Task: estimate the r2SCAN+rVV10 result for the Ir(001)–Nb2O5(100) interface.
Answer: interfacial distance 1.59 Å

Q: What does r2SCAN+rVV10 give for the NiAl(110)–K-terminated KMgF3(001) interface (remark: the interface didn't stay intact)?
A: The interfacial distance is 2.37 Å.

Q: What does r2SCAN+rVV10 give for the Ni(111)–corundum-type Al2O3(11−20) interface?
A: The interfacial distance is 1.70 Å.

Task: estimate the r2SCAN+rVV10 result for the Pt(111)–Ca-terminated CaZrO3(010) interface.
Answer: interfacial distance 2.33 Å

Task: estimate the r2SCAN+rVV10 result for ML ZrSe3 in contact with TaN(100) (remark: the sheet didn't stay whole).
Answer: interlayer distance 2.558 Å, work function Φ of the contact 3.079 eV and sheet-induced vacuum level shift 2.268 eV

Task: estimate the r2SCAN+rVV10 result for the Ta(110)–polar orthorhombic hafnia-type HfO2(110) interface.
Answer: interfacial distance 1.65 Å

Q: What does r2SCAN+rVV10 give for the Pb(111)–CaF2(111) interface?
A: The interfacial distance is 3.16 Å.

Q: What does r2SCAN+rVV10 give for the TiAl(101)–Ti-terminated PbTiO3(100) interface?
A: The interfacial distance is 1.34 Å.

Q: What does r2SCAN+rVV10 give for the Cd(0001)–Hf-terminated SrHfO3(010) interface?
A: The interfacial distance is 2.63 Å.

Q: What does r2SCAN+rVV10 give for the Au(001)–zinc blende-type SiC(110) interface?
A: The interfacial distance is 1.97 Å.

Q: What does r2SCAN+rVV10 give for the Ce(001)–BP(110) interface?
A: The interfacial distance is 2.13 Å.

Q: What does r2SCAN+rVV10 give for the Ir(001)–LiTaO3(11−20) interface?
A: The interfacial distance is 1.53 Å.

Task: estimate the r2SCAN+rVV10 result for the Pt(111)–baddeleyite-type HfO2(111) interface.
Answer: interfacial distance 1.84 Å

Task: estimate the r2SCAN+rVV10 result for the RuAl(110)–Pt2Si(101) interface.
Answer: interfacial distance 1.89 Å

Q: What does r2SCAN+rVV10 give for In(101) on KMgF3(110) (cubic perovskite structure)?
A: The interfacial distance is 2.54 Å.